Simulation summary

## Ga2Ir3Nb (space group #12)
PBEsol results
shear modulus: 130 GPa
Young's modulus: 327 GPa

## Sn3KAs3 (space group #62)
r2SCAN+rVV10 results
shear modulus: 16.8 GPa
Young's modulus: 40.6 GPa
Poisson ratio: 0.21
density: 5.08 g/cm³
hydrostatic bulk modulus: 20.9 GPa
universal anisotropy index: 1.3